DFT results

Task: estimate the evGW@r2SCAN result for a neutral He interstitial in MgZnS2 (P-4m2) (under +1.5% of biaxial strain in the (001) plane, 32-atom cell).
Answer: theoretical widest gap near the Fermi level 4.644 eV and theoretical gap between filled and empty levels 4.644 eV

Q: What does DFT (PBEsol) give for triclinic Ba₄Hg₂AsP₃ (P1) (P1 chemical order, 38% hetero-pairs) (remark: doubtful: it relaxed to a cell whose proportions differ from the given one's by over 8%)?
A: The energy relative to the Cm order with 44% unlike pairs is 3.990 meV/atom.

Task: estimate the r2SCAN+rVV10 result for L10 NiPt (P4/mmm).
Answer: shear modulus 105 GPa and Young's modulus 276 GPa

Q: What does r2SCAN meta-GGA give for Co2FeAl (Fm-3m) (-0.75% uniaxial strain along [111])?
A: The lowest optical phonon at the zone centre (negative if imaginary) is 255.1 cm⁻¹.

Task: estimate the DFT (PBEsol) result for a (010)-oriented orthorhombic Pt₅PdGe₂Si surface (Amm2) (22.8 Å thick).
Answer: density of states within about 0.2 eV of the Fermi level 0.252 states/eV per atom

Task: estimate the r2SCAN meta-GGA result for tetragonal Mn₃Ir (I4/mmm).
Answer: shear modulus 83 GPa and Young's modulus 207 GPa

Q: What does r2SCAN meta-GGA give for a (100)-oriented pyrite CoS₂ surface (top layer S, then Co)?
A: The tensile surface stress averaged over directions is 3.2 N/m.

Q: What does r2SCAN meta-GGA give for monoclinic Bi₂MgPdO₆ (P2₁/c) (evaluated at temperature T = 300 K)?
A: The lattice thermal conductivity within one 100 nm grain (a) is 2.9 W/(m K), the lattice thermal conductivity within one 100 nm grain (b) is 2.1 W/(m K) and the lattice thermal conductivity within one 100 nm grain (c) is 2.4 W/(m K).